First-principles data

Compound & Symmetry & Method & Remark & Total magnetic moment [μB per formula unit] \\
\hline
MoVS$_{4}$ & #187 & LDA (VWN) & - & 0.00 \\
Tm$_{3}$Lu & #194 & r2SCAN & 4f moments left out & 2.4 \\
LaIr$_{2}$CdBi$_{2}$ & #115 & PBEsol & - & 0.00 \\
LuScN2 & R-3m & r2SCAN & - & 0.00 \\